{"formula": "MnFeTiO5", "sg": "Cm", "xc": "PBEsol", "net magnetic moment per f.u. [μB]": 0.00}
{"formula": "CuCrHfS4", "sg": "Imma", "xc": "r²SCAN", "magnetic moment [μB per formula unit]": 0.00}